Pr3Si2S8Br (C2/c)
functional: r²SCAN
elastic constant C11: 77.0 GPa
elastic constant C12: 37.7 GPa
elastic constant C13: 30.0 GPa
elastic constant C22: 85.9 GPa
elastic constant C23: 46.4 GPa
elastic constant C33: 87.2 GPa

GdSF (P4/nmm, #129)
functional: r²SCAN
average self-force constant of Gd: 152 N/m
average self-force constant of S: 124 N/m
average self-force constant of F: 85 N/m

InVO4-I
functional: r²SCAN
convex hull distance ΔE_hull: 24 meV atom⁻¹
cohesive energy (E_coh): 5.33 eV atom⁻¹
calculated density: 4.60 g/cm³
observed: InVO4 (phase not stated): density = 4.61 g/cm³ (crystalline phase)

Y3Ag3ZrSe8 (R-3m, #166)
functional: r²SCAN+rVV10
remark: has imaginary modes
most imaginary phonon frequency: -23 cm⁻¹
phonon cutoff frequency: 233 cm⁻¹
ω_LO,max at Γ: 233 cm⁻¹

ScZrAl (I4mm, #107)
functional: HSE06
N(E) within ~0.2 eV of E_F: 0.517 states/eV per atom
Fermi velocity averaged over the Fermi surface: 4.383 10⁵ m/s
Hill-averaged shear modulus G_H: 46.96 GPa
aggregate Young's modulus Y (VRH): 119.6 GPa
stiffness matrix element C11: 154.9 GPa
stiffness matrix element C12: 27.32 GPa

IrPt4 (I4/m, #87)
functional: HSE06
N(E) within ~0.2 eV of E_F: 0.998 states/eV per atom

wurtzite GaN (P63mc), Fe on Ga's site next to Si on Ga's site
functional: r²SCAN
(+/0) level relative to the valence band maximum: 1.95 eV

Rb3La2PaSe6 (C2/m, #12)
functional: r²SCAN+rVV10
magnetic moment per atom: 0.00 μB/atom